crystal	space group	method	result
PbV(OH)₂F₃	P-1	r2SCAN+U+rVV10	mean spins with what they induce (V) 2 μB
MnP₂S₆	R3	r2SCAN+rVV10	mean spins with what they induce (Mn) 3 μB
Y₃ScCSb₂	Immm	DFT-r2SCAN	mean spins with what they induce (Sc) 0.52 μB
Sr3NiRu2O9	P-3m1	DFT-r2SCAN	mean spins with what they induce (Ni) 1.91 μB; mean spins with what they induce (Ru) 2.79 μB
Cs₃PtO₂	Pnnm	r2SCAN+rVV10	mean spins with what they induce (Pt) 1 μB
PtAuF6	P-1	DFT-r2SCAN	mean spins with what they induce (Au) 1 μB
HfTi₃Mn₄	P4/mmm	DFT-r2SCAN	mean spins with what they induce (Mn) 1.96 μB
Ca₂MnAsO₆	P2₁/m	r2SCAN+U	mean spins with what they induce (Mn) 4 μB